With r2SCAN+DMFT at 600 K with a fixed double counting, we obtain for Ti3Hf (P6_3/mmc, #194) (double counting: fixed, bands: r2scan, kelvin: 600) a magnetic-ion character at the poorer band edge in DMFT, set to 0 if gapless or if a wide band determines the gap of 0.00 %.
When SrTiO3 (perovskite, Pm-3m) is measured, the bulk modulus is 174 GPa (isotropic aggregate). With DFT (r2SCAN), we obtain for SrTiO3 (Imma) a band gap pressure coefficient of 17.1 meV/GPa, a calculated ∂Eg/∂(ln V) of -3.19 eV, a calculated hydrostatic deformation potential of the lowest direct gap (dE/d ln V) of -3.19 eV and a bulk modulus of 187 GPa.
Calculations on electrons in BaY2Si3O10 (P21/m) with r2SCAN + spin-orbit coupling yield a Seebeck coefficient S at T = 300 K and doping concentration 1e+18 cm⁻³ of -398 μV/K, a Seebeck coefficient S at T = 300 K and doping concentration 1e+19 cm⁻³ of -208 μV/K and a Seebeck coefficient S at T = 300 K and doping concentration 1e+20 cm⁻³ of -69 μV/K.
With r2SCAN+U+rVV10, we obtain for PtMn3O8 (R-3m, #166) (calculated at 300 K) a median phonon group velocity (heat-carrying modes, κ_max direction) of 3.4 km/s and a median τph (heat carriers, highest-κ direction) of 30 ps.
Calculations on CuRhMg3 (Cmcm, #63) with DFT (r2SCAN) yield an elastic constant C44 of 64.1 GPa, an elastic constant C55 of 12.7 GPa and an elastic constant C66 of 64.8 GPa.
With DFT (PBEsol), we obtain for Rh3ScB2 (P6/mmm, #191) a product of resistivity and electron mean free path in the ab plane of 25.23 10⁻¹⁶ Ω m², a ρ × λ parallel to the c axis of 6.063 10⁻¹⁶ Ω m², a ν_VRH of 0.295, a longitudinal sound speed in the polycrystalline material of 6.836 km/s, an isotropic aggregate VS of 3.689 km/s and a ΘD (elastic) of 530.0 K.
With DFT (r2SCAN), we obtain for Th2Zn17-type Al2Fe15Sm2 a formation enthalpy of -0.02 eV atom⁻¹.
With DFT (r2SCAN), we obtain for Bi2Ni2Ba (C2/m, #12) a magnitude of CQ(Ni) of 6.25 MHz, a maximum nickel nuclear quadrupole resonance (NQR) frequency of 3.58 MHz, a Vzz at the Bi nucleus of 55.4 ×10²¹ V/m², a quadrupole asymmetry parameter for bismuth of 0.40, a magnitude of CQ(Bi) of 566 MHz and a maximum bismuth nuclear quadrupole resonance (NQR) frequency of 93.1 MHz.
With r2SCAN+rVV10, we obtain for Tl2SbCl5 (C2, #5) a calculated band gap of 2.49 eV.
With r2SCAN+rVV10, we obtain for CoTi6Si2 (P-62m, #189) a net magnetic moment μ of 0.00 Bohr magnetons per atom.
Calculations on Pt6YSb (P4/mmm, #123) with HISS yield a calculated band gap of 0.00 eV.
With PET-OMat-S (machine-learned potential), we obtain for GaPtV6 (Pm-3, #200) a wavenumber of the lowest-lying optical phonon at the Brillouin zone centre (negative if imaginary) of 112.4 cm⁻¹.
Calculations on selenium on the sulfur site in Ge2P2S6 (Pc, #7) (2a site, fractional coordinates 0.2, 0.07, 0.34, growth limit where the defect forms most readily) with r2SCAN+rVV10 with HSE06 band edges (remark: further charges may be stable) yield an energy of formation for net charge +2 with the electron chemical potential at the VBM of -0.51 eV, an energy of formation for net charge 0 with the electron chemical potential at the VBM of 0.06 eV and an energy of formation for net charge -2 with the electron chemical potential at the VBM of 4.22 eV.
With DFT (r2SCAN), we obtain for GaTi3H (Pm-3m, #221) a Vzz at the Ti nucleus of -2.77 ×10²¹ V/m², a quadrupole asymmetry parameter for titanium of 0.00, a magnitude of CQ(Ti) of 16.5 MHz, a maximum titanium nuclear quadrupole resonance (NQR) frequency of 3.54 MHz, a Vzz at the Ga nucleus of 0.00 ×10²¹ V/m² and a Vzz at the H nucleus of 0.00 ×10²¹ V/m².
With hybrid DFT (HSE06), we obtain for Ta2Ce5O12 (C2/m, #12) a calculated minimum direct energy gap of 1.66 eV.
With DFT (r2SCAN), we obtain for InAl2PN2 (P3m1) a formation enthalpy of -0.67 eV atom⁻¹.